We ran r²SCAN+U+rVV10 on Pu2VCl8 (space group C2/m) and found that its hole mass within layers is 5.6 m_e, its hole density of states mass is 6.6 m_e, its effective density of valence states at 300 K is 4.2e+20 per cm³, its distance to the next valence band of its spin is 0.07 eV and its distance to the valence top of the other spin is 2.04 eV. When C5H10CuO6 (space group P21) is calculated with r²SCAN+rVV10, the hole mass within layers is 3.1 m_e, the hole density of states mass is 7.7 m_e, the effective density of valence states at 300 K is 5.3e+20 per cm³, the distance to the next valence band of its spin is 0.00 eV and the distance to the valence top of the other spin is 0.22 eV.